{"compound": "MgCuW2O8", "space_group": "P2", "method": "optB88-vdW", "remark": "another spin order may be lower", "magnetic moment [μB/formula unit]": 1.00}
{"compound": "Co3O6Ti", "space_group": "#146", "method": "DFT (PBEsol)", "magnetic moment [μB/formula unit]": 2.97}
{"compound": "Cs2SrFeBr6", "space_group": "C2/m", "method": "r2SCAN+U+rVV10", "magnetic moment [μB/formula unit]": 0.00}
{"compound": "CaCl4Hg", "space_group": "#88", "method": "r2SCAN+rVV10", "magnetic moment [μB/formula unit]": 0.00}
{"compound": "AgCuIr2Ni12", "space_group": "#65", "method": "DFT (r2SCAN)", "remark": "doubtful: two programs disagree under PBEsol; another spin order may be lower", "magnetic moment [μB/formula unit]": 10.24}
{"compound": "Au4MgSn5", "space_group": "#8", "method": "DFT (r2SCAN)", "magnetic moment [μB/formula unit]": 0.00}
{"compound": "Li3N", "space_group": "Fm-3m", "method": "hybrid DFT (HSE06)", "magnetic moment [μB/formula unit]": 0.00}
{"compound": "La3Al5O12", "space_group": "Ia-3d", "method": "HSE06+D3", "magnetic moment [μB/formula unit]": 0.00}
{"compound": "Ba4FeGaSe2", "space_group": "#6", "method": "DFT (PBEsol)", "remark": "another spin order may be lower", "magnetic moment [μB/formula unit]": 1.85}
{"compound": "BiCs3F6", "space_group": "#223", "method": "DFT (r2SCAN)", "magnetic moment [μB/formula unit]": 0.00}
{"compound": "Nb4Mn5Al", "space_group": "P4/mmm", "method": "DFT (r2SCAN)", "magnetic moment [μB/formula unit]": 1.82}
{"compound": "AlB2 (aluminium diboride)", "space_group": "#191", "method": "DFT (r2SCAN)", "magnetic moment [μB/formula unit]": 0.00}
{"compound": "B16Bi8Fe7LaO48", "space_group": "#2", "method": "r2SCAN+U", "remark": "the magnetic order is undecided", "magnetic moment [μB/formula unit]": 5.00}
{"compound": "Ag4Ba3S5", "space_group": "#194", "method": "r2SCAN+rVV10", "magnetic moment [μB/formula unit]": 0.00}
{"compound": "CsCl-type HgMn", "space_group": "#221", "method": "DFT (PBE)", "remark": "not the ground state", "magnetic moment [μB/formula unit]": 3.94}
{"compound": "Na2CoFeF7", "space_group": "Imma", "method": "DFT (r2SCAN)", "remark": "another spin order may be lower", "magnetic moment [μB/formula unit]": 2.00}
{"compound": "Hf2O8TiV", "space_group": "#21", "method": "DFT (PBEsol)", "remark": "another spin order may be lower", "magnetic moment [μB/formula unit]": 1.00}
{"compound": "In2SnSr", "space_group": "#123", "method": "DFT (r2SCAN)", "magnetic moment [μB/formula unit]": 0.00}
{"compound": "Co2Cu7P3", "space_group": "#165", "method": "DFT (PBE)", "magnetic moment [μB/formula unit]": 0.00}
{"compound": "BaGe2Mg4", "space_group": "#136", "method": "r2SCAN+rVV10", "magnetic moment [μB/formula unit]": 0.00}
{"compound": "O11V2W2", "space_group": "#12", "method": "r2SCAN+U+rVV10", "magnetic moment [μB/formula unit]": 0.00}
{"compound": "B3LaNiO7", "space_group": "#67", "method": "r2SCAN+U+rVV10", "magnetic moment [μB/formula unit]": 0.00}
{"compound": "Cu7Ni2H6Si12CO38", "space_group": "#2", "method": "r2SCAN+U+rVV10", "remark": "the magnetic order is undecided", "magnetic moment [μB/formula unit]": 9.00}
{"compound": "MnC4H4O4·4H2O", "space_group": "#2", "method": "r2SCAN+U+rVV10", "magnetic moment [μB/formula unit]": 5.0}
{"compound": "RhSr2", "space_group": "#140", "method": "DFT (r2SCAN)", "magnetic moment [μB/formula unit]": 0.00}
{"compound": "AsCuOY", "space_group": "#129", "method": "hybrid DFT (HSE06)", "magnetic moment [μB/formula unit]": 0.00}
{"compound": "Hf2N3Ti2", "space_group": "#12", "method": "DFT (r2SCAN)", "magnetic moment [μB/formula unit]": 0.00}
{"compound": "PuSi (plutonium monosilicide)", "space_group": "#221", "method": "HISS", "remark": "another spin order may be lower", "magnetic moment [μB/formula unit]": 4.69}
{"compound": "AlCoNi6", "space_group": "#123", "method": "mBEEF", "magnetic moment [μB/formula unit]": 5.38}
{"compound": "KNdS4Si", "space_group": "#4", "method": "DFT (r2SCAN)", "remark": "4f moments left out", "magnetic moment [μB/formula unit]": 0.00}
{"compound": "Hf6N", "space_group": "#148", "method": "DFT (r2SCAN)", "magnetic moment [μB/formula unit]": 0.00}
{"compound": "NiHf8C4S8", "space_group": "P3m1", "method": "DFT (PBEsol)", "remark": "the magnetic order is undecided", "magnetic moment [μB/formula unit]": 0.47}